Simulation summary

Compound & Space group & Functional & Mean Bader atomic volume of scandium [Å³] & Mean Bader atomic volume of carbon [Å³] & Mean Bader atomic volume of sulfur [Å³] \\
\hline
Sc6C3S & P21/m & DFT (r2SCAN) & 12.5 & 19.3 & 25.3 \\